Computed values

crystal, symmetry, case, method, cubic forces at classical thermal displacements percent of harmonic, four phonon percent of heat carrying phonons scattering, tunnelling percent of conductivity
KPrPdO3, C2/m, at T = 300 K, r2SCAN meta-GGA, 19, 8, 7
Sm3RuO7, Amm2, at T = 300 K, r2SCAN meta-GGA, 15, 19, 23
scheelite-type SrMoO4, I41/a, at T = 300 K, r2SCAN meta-GGA, 14, 8, 7
Ba2ZnIrO6, Fm-3m, at T = 300 K, r2SCAN meta-GGA, 19, 13, 6
DyAsO4, I41/amd, at 600 K, r2SCAN meta-GGA, 20, 9, 8
montebrasite (LiAl(PO4)(OH)), -, at T = 300 K, r2SCAN meta-GGA, 15, 8, 6
baddeleyite-type NbON, -, at T = 300 K, r2SCAN meta-GGA, 11, 2, 2
MgMnSi2O6, C2/c, at 300 K, r2SCAN+U, 13, 12, 14
Sm4Si2O7S3, I41/amd, at T = 600 K, r2SCAN meta-GGA, 20, 29, 59
Cr4GeTe8, F-43m, at T = 300 K, r2SCAN+rVV10, 20, 5, 2
Sr3Mo2N6, Imm2, at T = 600 K, r2SCAN meta-GGA, 20, 9, 11
Ho6WO12, R-3, at T = 600 K, r2SCAN meta-GGA, 21, 18, 28